VCoSi (No. 166) was studied in HSE, where its calculated E<sub>gap</sub> equals 0.6 eV.

Within HSE, Sr<sub>10</sub>(PO<sub>4</sub>)<sub>6</sub>S (No. 147) is found to have a calculated E<sub>gap</sub> of 4.7 eV.